Simulation summary

monoclinic Sr2GeO2Te2 (C2/m) by PBEsol => cell volume 316.1 Å³, number of formula units Z 2
tetragonal AgScAs2 (P4/nmm) by r2SCAN => cell volume 149.8 Å³, number of atoms in the cell 8
6H hexagonal perovskite WFe2Ba3O9 by r2SCAN => cell volume (Z = 2) 404.7 Å³
hexagonal AlZn3V3 (P63/m) by r2SCAN => cell volume (Z = 2) 192.2 Å³, volume per atom 13.73 Å³